With r2SCAN+D4, we obtain for xenotime yttrium phosphate a highest Γ-point phonon frequency including LO-TO splitting of 1190 cm-1.